1. Au2InGa2 (P63/mmc): r²SCAN cell volume per atom 20.2 A^3/atom
2. MoPt3S8 (C2/m): r²SCAN+rVV10 enthalpy of formation -0.50 eV/atom
3. Cs2K2OsO4 (C2/m), (010) surface, 6.4 Å film: HSE06 theoretical Eg 1.20 eV
4. AlB2N3 (P63/mcm), sheet, thickness 1 layer: r²SCAN+rVV10 cleavage energy 0.27 J/m2